According to r²SCAN, ZrCo3Ge3 (Cmmm) has a magnetic moment of 0.02 μB/atom.
According to PBEsol, the (201) surface of Zn2HfTiN4 (Cc) has a surface energy of 1.27 J/m2.
According to r²SCAN, V5Cr4Ni (P4/mmm) has a unscreened plasma energy of free electrons of 4.28 eV, a least unscreened plasma energy over polarisations of 3.47 eV, a lowest plasmon of 12.36 eV, a sunlight absorbed by an opaque piece of 42 %, a daylight through a 10 nm film of 15 % and a width of hyperbolic range of 0.00 eV.
At the r²SCAN+rVV10 level, C₁₄H₁₁N₂NdO₁₁ (P1̄, triclinic) shows an electrons per atom (filled shells, N 2p) of 3.5, a band centre from the valence band top (filled shells, N 2p) of -3.72 eV, an electrons per atom (filled shells, H 1s) of 0.5, a band centre from the valence band top (filled shells, H 1s) of -6.21 eV, an electrons per atom (filled shells, Nd 5d) of 1.2 and a band centre from the valence band top (filled shells, Nd 5d) of -3.20 eV.
At the rVV10 level, an ultrathin sheet of Td-WTe₂ (1-layer) shows a formation energy of 0.10 eV/atom.
According to r²SCAN+rVV10, Hf₅Si₃(0001) (P6₃/mcm) on a CdSe(112̄0) (P6₃mc) substrate has a shortest distance across of 2.63 Å and an interface dipole of -1.38 eV.
According to r²SCAN, CuPt₈Pd₂ (C2/m, monoclinic) has a plasma frequency of 4.59 eV, a rms Fermi velocity of 3.23 ×10⁵ m/s, a resistivity times mean free path of 8.91 ×10⁻¹⁶ Ω m², a lowest plasma frequency of 3.48 eV, a highest plasma frequency of 5.31 eV and a resistivity times mean free path along best axis of 7.48 ×10⁻¹⁶ Ω m².
According to r²SCAN+rVV10 shifted to the HSE06 gap, ScSrKBr₆ (P3̄1c, trigonal) has an onset of direct absorption at 1 per μm of 4.79 eV, a calculated onset above band gap of 0.03 eV, an onset of direct absorption at 10 per μm of 4.83 eV, a direct absorption at 589 nm of 0.00 per μm and an efficiency of an ideal solar cell 0.5 μm thick by direct absorption of 0.0 %.
According to r²SCAN, Pt₈SrBaB₂ (P6/mmm, hexagonal) has a unscreened plasma energy of free electrons of 3.63 eV, a least unscreened plasma energy over polarisations of 2.79 eV, a lowest plasmon of 20.90 eV, a plasmonic quality −ε1/ε2 at 633 nm of 0.05, a sunlight absorbed by an opaque piece of 42 % and a daylight through a 10 nm film of 23 %.
At the r²SCAN+rVV10 shifted to the HSE06 gap level, Cs3AgS2 (R-3c) shows an onset of direct absorption at 1 per μm of 3.78 eV, a calculated onset above band gap of 0.67 eV, an onset of direct absorption at 10 per μm of 4.06 eV, a direct absorption at 589 nm of 0.00 per μm and an efficiency of an ideal solar cell 0.5 μm thick by direct absorption of 0.6 %.
At the r²SCAN+rVV10 level, C₂₀H₃₂MnN₆O₁₂ (P1̄, triclinic) shows a mean Bader basin volume (N) of 12.8 Å³, a mean Bader basin volume (H) of 5.3 Å³, a mean Bader basin volume (Mn) of 10.6 Å³, a mean Bader basin volume (C) of 7.6 Å³ and a mean Bader basin volume (O) of 17.0 Å³.
According to r²SCAN+rVV10, TcRb₂I₄Cl₂ (C2/m, monoclinic) has a largest spin moment within a sphere of 2.08 μB.